Simulation summary

BaAuSF (space group Cmme), K-for-Ba substitution
functional: r²SCAN with HSE06 band edges
transition level ε(0/-1) measured from the VBM: 0.05 eV
transition level ε(0/-1) measured down from the CBM: 2.31 eV

AuAsO4 (space group C2/c), Ge-for-As substitution
functional: r²SCAN with HSE06 band edges
remark: further charges may be stable
transition level ε(0/-1) measured from the VBM: 1.51 eV
transition level ε(0/-1) measured down from the CBM: 2.21 eV

monoclinic HfO2, N–Cu complex (N_O–Cu_i)
functional: r²SCAN
remark: the host may rearrange around N_O–Cu_i(+6); N_O–Cu_i(+6) may not be converged; N_O–Cu_i(+5) may not be converged
transition level ε(+6/+5) measured from the VBM: 0.08 eV

defect chalcopyrite ZnGa2S4 (space group I-4), missing Ga atom, site 2b at 0 0 0.5
functional: r²SCAN with HSE06 band edges
remark: further charges may be stable
transition level ε(+3/+2) measured from the VBM: 0.26 eV
transition level ε(+3/+2) measured down from the CBM: 3.28 eV
transition level ε(+2/+1) measured from the VBM: 0.81 eV
transition level ε(+2/+1) measured down from the CBM: 2.73 eV
transition level ε(+1/-1) measured from the VBM: 1.43 eV
transition level ε(+1/-1) measured down from the CBM: 2.12 eV

olivine-type Mg2GeS4, antisite Ge on the Mg sublattice, site 4a at 0 0 0
functional: HSE06
remark: further charges may be stable
transition level ε(+2/+1) measured from the VBM: 0.98 eV
transition level ε(+2/+1) measured down from the CBM: 2.51 eV
transition level ε(+1/0) measured from the VBM: 1.26 eV
transition level ε(+1/0) measured down from the CBM: 2.24 eV

MgHgZn2S4 (space group I-42m), Zn vacancy
functional: r²SCAN with HSE06 band edges
remark: further charges may be stable
transition level ε(+3/+2) measured from the VBM: 0.04 eV
transition level ε(+3/+2) measured down from the CBM: 2.63 eV
transition level ε(+2/0) measured from the VBM: 0.71 eV
transition level ε(+2/0) measured down from the CBM: 1.97 eV
transition level ε(-1/-2) measured from the VBM: 1.20 eV
transition level ε(-1/-2) measured down from the CBM: 1.48 eV

h-BN, Mg–vacancy complex (Mg_B–v_N)
functional: HSE06
remark: at or just beyond a band edge in HSE06
transition level ε(+2/+1) measured from the VBM: -0.06 eV
transition level ε(+2/+1) measured down from the CBM: 5.61 eV

thoreaulite (SnTa2O6), missing O atom, site 8f at 0.07 0.08 0.59
functional: DD-RSH-CAM
remark: further charges may be stable
transition level ε(+2/+1) measured from the VBM: 2.13 eV
transition level ε(+2/+1) measured down from the CBM: 1.37 eV
transition level ε(+1/0) measured from the VBM: 2.16 eV
transition level ε(+1/0) measured down from the CBM: 1.34 eV